DFT results

r2SCAN predicts that TaAu3Zn2 in P4/mmm has an imaginary part of the interband dielectric function at 0.5 eV of 93, an imaginary part of the interband dielectric function at 0.75 eV of 66, an imaginary part of the interband dielectric function at 1 eV of 41, an imaginary part of the interband dielectric function at 1.25 eV of 25, an imaginary part of the interband dielectric function at 1.5 eV of 14 and an imaginary part of the interband dielectric function at 2 eV of 9.3.
r2SCAN predicts that RhPdSb in P4/nmm has an imaginary part of the interband dielectric function at 0.5 eV of 15, an imaginary part of the interband dielectric function at 0.75 eV of 16, an imaginary part of the interband dielectric function at 1 eV of 21, an imaginary part of the interband dielectric function at 1.25 eV of 32, an imaginary part of the interband dielectric function at 1.5 eV of 55 and an imaginary part of the interband dielectric function at 2 eV of 25.
r2SCAN predicts that WNiRh2 in Pmmn has an imaginary part of the interband dielectric function at 3 eV of 36 and an imaginary part of the interband dielectric function at 5 eV of 9.5.
r2SCAN predicts that NbVPd2 in P4/mmm has an imaginary part of the interband dielectric function at 0.5 eV of 90, an imaginary part of the interband dielectric function at 0.75 eV of 69, an imaginary part of the interband dielectric function at 1 eV of 52, an imaginary part of the interband dielectric function at 1.25 eV of 38, an imaginary part of the interband dielectric function at 1.5 eV of 30 and an imaginary part of the interband dielectric function at 2 eV of 22.